Simulation summary

1. monoclinic Rh$_{2}$NiCu$_{2}$Al$_{5}$ (space group No. 8): r2SCAN meta-GGA calculated band gap 0.00 eV
2. monoclinic Cs$_{2}$KUS$_{4}$ (space group No. 10): r2SCAN+rVV10 electron mass (along b) 8.8 m_e
3. monoclinic In$_{3}$Ga$_{3}$SSe$_{5}$ (space group No. 8): r2SCAN meta-GGA (remark: doubtful: it includes the strain energy of another functional's geometry) energy of formation -0.67 eV/atom
4. tetragonal tungstic oxide (space group No. 113), S$_\text{O}$, 4e Wyckoff site, (x, y, z) = (0.24, 0.74, 0.51): r2SCAN with HSE06 band edges (remark: further charges may be stable; The perfect crystal gains by a distortion that a defect or a carrier set off in another calculation, so it is probably unstable at 0 K, and these numbers are for the undistorted form) transition level above valence band (+4/0) 2.04 eV, transition level below conduction band (+4/0) 0.43 eV
5. orthorhombic Rh$_{3}$IrAl$_{4}$ (space group No. 47): r2SCAN meta-GGA volume 13.3 Å³/atom
6. ML GaS/Pt (111): r2SCAN+rVV10 unrelaxed work of separation 0.783 J/m², spacing 2.404 Å, work function of the contact 5.878 eV, change of vacuum level on adding the sheet -1.249 eV
7. β-GaO(OH) (space group Pmn21), electrons: r2SCAN with spin–orbit coupling Seebeck coefficient at 900 K (doping 1e+18 per cm³) -488 μV/K, Seebeck coefficient at 900 K (doping 1e+19 per cm³) -293 μV/K, Seebeck coefficient at 900 K (doping 1e+20 per cm³) -121 μV/K
8. rhombohedral HgZn$_{6}$S$_{7}$ (space group No. 160): r2SCAN meta-GGA energy of formation -0.85 eV/atom
9. La2Ga3Si (space group Pmm2): r2SCAN meta-GGA absorption of a small sphere in water (400 to 700 nm) 14 μm²/μm³, absorption of a small sphere in water (700 to 1350 nm) 3.6 μm²/μm³
10. InGaAs$_{2}$ (100) [zincblende (110)]/AgAlSe$_{2}$ (101): r2SCAN+rVV10 with HSE06 band edges valence offset (film less substrate) 0.99 eV, conduction offset (film less substrate) -0.77 eV
11. Y3C (space group Immm): rev-vdW-DF2 barrier to sliding 13.82 meV/Å², barrier to sliding, at the harder gap if there are two 13.82 meV/Å²
12. Na2BeGeCl6 (space group R3): r2SCAN+rVV10 mean Bader charge (Na) 0.89 e, mean Bader charge (Be) 1.72 e, mean Bader charge (Ge) 1.14 e, mean Bader charge (Cl) -0.77 e
13. orthorhombic TaRh$_{6}$Pt$_{5}$ (space group No. 65): r2SCAN meta-GGA unscreened plasma energy of free electrons 5.13 eV, least unscreened plasma energy over polarisations 4.49 eV, plasmonic quality −ε1/ε2 at 633 nm 0.62, sunlight absorbed by an opaque piece 25 %, daylight through a 10 nm film 14 %, width of hyperbolic range 0.00 eV
14. Zn2FeTaO6 (space group P21/m): r2SCAN+U calculated least direct gap 2.74 eV, calculated band gap with spin-orbit coupling 2.71 eV
15. 4H-silicon carbide (space group No. 186), C$_\text{i}$-Si$_\text{C}$: HSE06 hybrid DFT binding energy (positive if they attract) (Fermi level at the conduction band's bottom) 0.35 eV, binding energy (positive if they attract) (between neutral defects) 1.31 eV
16. C20H40CuN6O6 (space group P-1): r2SCAN+rVV10 shifted to the HSE06 gap refractive index at 589 nm (nearly perpendicular to the ac plane) 1.59, refractive index at 589 nm (at 7° from a) 1.65, refractive index at 589 nm (at 29° from c) 1.66
17. orthorhombic Mg$_{3}$HgO$_{4}$ (space group No. 65), Al$_\text{Mg}$, Wyckoff position 2a (0, 0, 0): r2SCAN with HSE06 band edges transition level below conduction band (+1/0) 0.01 eV
18. orthorhombic Ba$_{5}$P$_{2}$OSe (space group No. 36): r2SCAN+rVV10 mean electron mass 0.38 m_e
19. tetragonal Pd$_{2}$NbGa (space group No. 123): r2SCAN meta-GGA shear modulus 67.3 GPa, Young's modulus 180 GPa, Poisson ratio 0.34, density 10.2 g/cm³, hydrostatic bulk modulus 189 GPa, universal anisotropy index 0.91
20. trigonal potassium tellurite (space group No. 147): r2SCAN meta-GGA depth of the self-trapped electron's level 1.68 eV, electron self-trapping energy 0.63 eV, depth of the level of an electron self-trapped on Te 1.68 eV
21. monoclinic C$_{12}$H$_{14}$Br$_{2}$N$_{2}$Zn (space group No. 15): r2SCAN+rVV10 mean Bader basin volume (N) 12.8 Å³, mean Bader basin volume (H) 6.0 Å³, mean Bader basin volume (Zn) 12.5 Å³, mean Bader basin volume (C) 11.2 Å³, mean Bader basin volume (Br) 39.0 Å³
22. cubic Cs$_{2}$TlCrBr$_{6}$ (space group No. 225): r2SCAN+U+rVV10 electron density of states mass 13 m_e, effective density of conduction states at 300 K 1.1e+21 per cm³, distance to the next conduction band of its spin 0.00 eV, hole mass 0.57 m_e, hole density of states mass 1.3 m_e, effective density of valence states at 300 K 3.7e+19 per cm³
23. Co4Sn3Ge3Te6 (space group R-3), (10-11) surface, no spin: r2SCAN meta-GGA work function 4.55 eV
24. Y5Mg4Zn (space group P4/mmm): r2SCAN meta-GGA interband ε2 (0.5 eV) 42, interband ε2 (0.75 eV) 23, interband ε2 (1 eV) 19, interband ε2 (1.25 eV) 21, interband ε2 (1.5 eV) 22, interband ε2 (2 eV) 16